In experiments on unstrained Te (trigonal), the band gap is 0.33 eV (thermal gap). LDA gives Te in Pm$\bar{3}$m, no. 221 (uniaxially strained by -3% along [110]) a theoretical energy gap of 0.00 eV.